Computed values

Within Boltzmann equation in r²SCAN+rVV10, with C's mass set to 36, Er2CTe [No. 194] (temperature: 300, mass of: C, mass: 36.0) is found to have a mean width of the phonons, as a share of their frequency, at 300 K by the Boltzmann equation in r2SCAN, with one element's mass changed of 2.24 %, a share of the lattice thermal conductivity that is tunnelling between modes at 300 K by the Boltzmann equation in r2SCAN, with one element's mass changed of 3.14 %, a share of the heat-carrying phonons' scattering that is by four-phonon collisions at 300 K by the Boltzmann equation in r2SCAN, with one element's mass changed of 5.6 % and a free path beyond which half of the heat is carried at 300 K by the Boltzmann equation in r2SCAN, with one element's mass changed of 16.3 nm.